Computed values

r2SCAN run on tetragonal Ni6Ga2N [P4/mmm, no. 123] finished: volume of the unit cell = 97.29 Å³, number of formula units Z = 1
r2SCAN+U run on monoclinic NaVF5 [C2/c, no. 15] finished: volume of the unit cell = 392.0 Å³, number of atoms in the cell = 28
PET-MAD-S 1.6 (machine-learned potential) run on monoclinic La3Y2LuSe3S3 [Cm, no. 8] finished: volume of the unit cell (Z = 2) = 588.4 Å³, volume per atom = 24.52 Å³
PBEsol run on hexagonal CaCuSb [P63/mmc, no. 194] finished: conventional cell volume = 135.7 Å³, number of formula units Z = 2, volume per atom = 22.61 Å³
r2SCAN+rVV10 run on orthorhombic SbSF [Pna21, no. 33] finished: cell volume V (12 atoms) = 243.7 Å³
r2SCAN+rVV10 run on tetragonal Li2VF6 [P42/mnm, no. 136] finished: unit cell volume (18 atoms) = 182.5 Å³
Stillinger-Weber (force field) run on triclinic Zn3Cd2HgS6 [P1, no. 1] finished: unit-cell volume = 267.0 Å³, number of formula units Z = 1
r2SCAN run on orthorhombic FePt5 [Cmmm, no. 65] finished: unit cell volume (Z = 2) = 178.7 Å³, volume per atom = 14.89 Å³
r2SCAN run on monoclinic Mn8P2Sb5As [Cm, no. 8] (remark: doubtful: it relaxed to a cell whose proportions differ from the given one's by over 8%) finished: conventional cell volume = 626.6 Å³, number of formula units Z = 2
PBEsol run on monoclinic HfTa2W3C6 [Pm, no. 6] finished: volume of the unit cell (Z = 1) = 129.3 Å³
PBE+U run on monoclinic Cs3FeO3 [P21/c, no. 14] finished: volume of the conventional unit cell (28 atoms) = 702.8 Å³
PBE run on rhombohedral CsYTe3O8 [R-3, no. 148] finished: conventional cell volume (hexagonal axes) = 1426 Å³, number of atoms in the cell = 78
PET-OMat-S+D3(BJ) (machine-learned potential) run on monoclinic Cs2CdAsH [P21/m, no. 11] finished: unit cell volume (10 atoms) = 340.4 Å³
PBE+D3(BJ) run on cubic Ag [Fm-3m, no. 225] finished: unit cell volume (4 atoms) = 67.53 Å³
PBEsol run on Sr2CaZr3O9 [Pm] finished: unit cell volume (Z = 4) = 801.4 Å³
LDA run on cubic SrYAl4 [F-43m, no. 216] finished: volume of the conventional unit cell (24 atoms) = 495.3 Å³, volume per atom = 20.64 Å³